With r2SCAN+rVV10, we obtain for Ac2OTe2 (Ibam) a calculated smallest direct gap including spin–orbit coupling (SOC) of 1.05 eV. Calculations on CdHfK2S4 (P2/m) with DFT (r2SCAN) yield a calculated smallest direct gap including spin–orbit coupling (SOC) of 1.50 eV. Calculations on Cl2Cu2ITl (P21/m) with r2SCAN+rVV10 yield a calculated smallest direct gap including spin–orbit coupling (SOC) of 2.20 eV. Calculations on Ba2CeThO6 (P21/c) with DFT (r2SCAN) yield a calculated smallest direct gap including spin–orbit coupling (SOC) of 2.05 eV. Calculations on Cs2Au2P2S6 (C2/m) with r2SCAN+rVV10 yield a calculated smallest direct gap including spin–orbit coupling (SOC) of 1.99 eV. Calculations on BaN4Sr2W (Pbca) with DFT (r2SCAN) yield a calculated smallest direct gap including spin–orbit coupling (SOC) of 2.73 eV. With r2SCAN+rVV10, we obtain for Cs2RbTlI4 (P2/m) a calculated smallest direct gap including spin–orbit coupling (SOC) of 3.46 eV. Calculations on BiSnBS4 (P21) with r2SCAN+rVV10 yield a calculated smallest direct gap including spin–orbit coupling (SOC) of 1.51 eV. With DFT (r2SCAN), we obtain for F6HgK2Mg (Fm-3m) a calculated smallest direct gap including spin–orbit coupling (SOC) of 3.66 eV. With DFT (r2SCAN), we obtain for Ba2CrHgO6 (P-1) a calculated smallest direct gap including spin–orbit coupling (SOC) of 1.70 eV. With r2SCAN+rVV10, we obtain for RbNa2YI6 (C2) a calculated smallest direct gap including spin–orbit coupling (SOC) of 3.49 eV.